First-principles data

[r2SCAN+U+rVV10] KTl2CrBr6 [R-3, #148]: size of the Br NMR quadrupolar coupling CQ = 171 MHz, highest zero-field quadrupole resonance frequency of the Br nuclei = 86.1 MHz
[r2SCAN] higher manganese silicide Mn4Si7: average vibrational frequency of the manganese atoms = 301 1/cm, average vibrational frequency of the silicon atoms = 328 1/cm
[r2SCAN] CeMgPt [P-62m, #189]: DOS(EF) = 1.15 per eV per atom
[r2SCAN+rVV10] KAuHfTe3 [P21/m, #11]: Bader volume averaged over K sites = 21.3 Å3, Bader volume averaged over Au sites = 24.0 Å3, Bader volume averaged over Hf sites = 14.7 Å3, Bader volume averaged over Te sites = 39.5 Å3
[r2SCAN] Ti6N7 [Cm, #8]: formation energy from the elements = -1.80 eV atom⁻¹
[r2SCAN with HSE06 band edges] ordered PbZr0.5Ti0.5O3 [R3m, #160], Cl substitutional on O (ClO), site 9b at 0.17 0.83 0.29, in the growth that favours it most (remark: further charges may be stable): formation energy (EF = Eg/2) = 2.03 eV
[r2SCAN] Sc2Mn2Zn15 [R-3m, #166]: largest sphere-integrated spin magnetic moment = 3.76 μ_B
[HSE06+D3(BJ)] Te2Se [R3m, #160]: theoretical minimum direct band gap = 0.957 eV